hexagonal Au2Al2Sn [#194] by DFT (r2SCAN) → volume of the unit cell (Z = 2) 199.0 Å³
cubic Ta3TiC4 [#221] by DFT (PBEsol) → volume of the unit cell 85.64 Å³, number of atoms in the cell 8, volume per atom 10.70 Å³
rocksalt strontium monosulfide by PET-MAD-S 1.6 (machine-learned potential) → volume of the unit cell 221.2 Å³, number of atoms in the cell 8
As2SeS2 [P21/c] by r²SCAN+rVV10 → volume of the unit cell 486.0 Å³, number of atoms in the cell 20
monoclinic Zr3TiGaAl3 [#6] by PET-OMat-S (machine-learned potential) → volume of the unit cell 147.9 Å³, number of formula units Z 1, volume per atom 18.48 Å³
cubic ScIr3C [#221] by DFT (r2SCAN) → volume of the unit cell (5 atoms) 69.93 Å³, volume per atom 13.99 Å³
monoclinic CoVO4 [#12] by PET-OMat-S (machine-learned potential) → volume of the unit cell 264.0 Å³, number of formula units Z 4, volume per atom 11.00 Å³
orthorhombic TaRu3O8 [#65] by DFT (PBE) → volume of the unit cell 265.2 Å³, number of formula units Z 2
rhombohedral gallium monosulfide (GaS) [#166] by PBE+D3(BJ) → volume of the unit cell (hexagonal axes) 261.4 Å³, number of atoms in the cell 12
orthorhombic copper monoxide (CuO) [#64] by rev-vdW-DF2 → volume of the unit cell 165.4 Å³, number of formula units Z 8, volume per atom 10.34 Å³
monoclinic V2W [#12] by DFT (PBEsol) → volume of the unit cell (Z = 2) 83.45 Å³
orthorhombic SrCaAg [#63] by DFT (r2SCAN) → volume of the unit cell (12 atoms) 439.1 Å³